We ran r2SCAN on CaGa2As2O7 in R32 (remark: signs depend on the cell's orientation) and found that its NLO coefficient d11 is 2.40 pm/V.